HSE06 with spin–orbit coupling run on orthorhombic GaSbS3 (space group Pnma, orthorhombic), electrons finished: max. power factor/τ (Seebeck magnitude ≥ 100 μV/K, T = 600 K) = 9.0 ×10¹⁰ W/(m K² s)
r2SCAN with spin–orbit coupling run on In2TeO6 (space group Pnnm) finished: r2SCAN gap with SOC = 2.36 eV
r2SCAN+rVV10 run on a-Ge13.9Nb10.1Si7.6O68.4 (remark: a learned potential made the glass; the cells have voids) finished: material density = 3.45 g/cm³
r2SCAN+U run on Fe4GeO8 (space group C2/m) finished: elastic stiffness constant C44 = 77.4 GPa, elastic stiffness constant C55 = 51.8 GPa, elastic stiffness constant C66 = 67.2 GPa, elastic stiffness constant C15 = -25.8 GPa, elastic stiffness constant C25 = -7.3 GPa, elastic stiffness constant C35 = -10.1 GPa